r²SCAN+rVV10 predicts that the rubidium indium tantalum chloride RbIn$_{2}$TaCl$_{8}$ [P2/m] has an electron DOS mass m$_{de}$ of 2.5 mₑ, an effective DOS N$_{c}$ (T = 300 K) of 9.6e+19 cm⁻³, a CB1–CB2 separation of 0.09 eV, an effective mass (holes) of 0.83 mₑ, a valence band DOS mass of 2.4 mₑ and a N$_{V}$ (300 K) of 9.2e+19 cm⁻³.
r²SCAN gives Ba4ErRu3O12 [Cm] an electron DOS mass m$_{de}$ of 7.2 mₑ, an effective DOS N$_{c}$ (T = 300 K) of 4.9e+20 cm⁻³, a separation between the lowest conduction band and the next one of the same spin of 0.04 eV, an effective mass (holes) of 20 mₑ, a valence band DOS mass of 9.2 mₑ and a N$_{V}$ (300 K) of 7e+20 cm⁻³.